DFT results

Cs₂MgPb (#63) | DFT (LDA) | volume: 43.7 Å³ per atom
Mg₁₄ZnGa (#38) | DFT (r2SCAN) | density of states at the Fermi level: 0.35 per eV per atom
Ca₄AuCu (#97) | DFT-PBEsol | ΔH_f: -0.30 eV/atom
RbMnRuCl6 (P312) | r²SCAN+U+rVV10 | magnetic moment on the manganese atom: 4.47 μB | magnetic moment on the ruthenium atom: -0.72 μB
cubic trivanadium silicide | optB86b-vdW | V spin magnetic moment m_s: 0.00 μB
La3Mg4In4 (Immm) | DFT (r2SCAN) | elastic modulus c11: 103 GPa | elastic modulus c12: 39.3 GPa | elastic modulus c13: 21.7 GPa | elastic modulus c22: 75.9 GPa | elastic modulus c23: 23.1 GPa | elastic modulus c33: 111 GPa
LaNiP₂ (#119) | DFT (r2SCAN) | average Bader volume per La atom: 19.7 Å³ | average Bader volume per Ni atom: 12.8 Å³ | average Bader volume per P atom: 20.6 Å³
Cd₂Hg₃S₃Se₂ (#44), (010) surface plane, 6.3 Å film | SOGGA | surface electron affinity (EA): 4.46 eV
Ca2LaPd (Cmcm) | DFT (r2SCAN) | mean Bader charge on calcium atoms: 1.15 e | mean Bader charge on lanthanum atoms: 0.12 e | mean Bader charge on palladium atoms: -2.35 e
Zr2Ti2GeSi (P4mm) | DFT (r2SCAN) | Zr 4d PDOS at E_F (states/eV/Zr atom): 0.64 | Ti 3d PDOS at E_F (states/eV/Ti atom): 0.86 | Ge 4s PDOS at E_F (states/eV/Ge atom): 0.004 | Ge 4p PDOS at E_F (states/eV/Ge atom): 0.086 | Si 3p PDOS at E_F (states/eV/Si atom): 0.078
VMn3Pd12 (P4/mmm) | DFT (r2SCAN) | volume scaling exponent of the magnetic moment: 0.64 | K: 166 GPa
Cs₂ZnSi (#63), -3% biaxial strain in the (001) plane | BEEF-vdW | directionally averaged hole effective mass (harmonic mean): 0.577 m0 | strain energy: 5.761 meV/atom | avg. in-plane stress (+ = tension): -0.766 GPa